ZrVAg2Ga4 [P4mm] | BEEF-vdW (remark: another spin order may be lower) | magnetic moment per formula unit: 1.53 μB
CrMn₂SbS₆ [Imma] | r2SCAN+rVV10 (remark: the magnetic order is undecided) | magnetic moment per formula unit: 6.81 μB